Computed values

P4N6O (Pnnm) | PET-OMAD-S (machine-learned potential) | cell volume V (22 atoms): 291.0 Å³